Simulation summary

crystal & space group & method & reflectance (λ = 450 nm) [%] & reflectance (λ = 550 nm) [%] & reflectance (λ = 633 nm) [%] & reflectance (λ = 650 nm) [%] \\
\hline
Zr$_{3}$Pt$_{2}$CuAl$_{3}$ & P$\bar{6}$2m & r²SCAN & 56 & 56 & 60 & 61 \\
PtVSe5 & Cmcm & r2SCAN+rVV10 & 47 & 45 & 44 & 45 \\